First-principles data

MnAlCl5 (C2/c) / r²SCAN+U+rVV10 / largest spin moment within a sphere: 4.43 μB / mean spin splitting in the top 1 eV of filled states: 0.022 eV / mean spin splitting in the bottom 1 eV of empty states: 0.024 eV / best other order less best altermagnet: 0.0 meV per magnetic atom
Ba2GaTiS5 (Cmc21) / r²SCAN+rVV10 / largest spin moment within a sphere: 0.78 μB / mean spin splitting in the top 1 eV of filled states: 0.001 eV / mean spin splitting in the bottom 1 eV of empty states: 0.006 eV / best other order less best altermagnet: 0.0 meV per magnetic atom
yttrium chromium gallium carbide (Y2CrGaC) (P4/mmm, tetragonal) / r²SCAN / largest spin moment within a sphere: 2.34 μB
Ac2MgMnS5 (Cmc21) / r²SCAN / largest spin moment within a sphere: 4.08 μB / best other order less best altermagnet: -51 meV per magnetic atom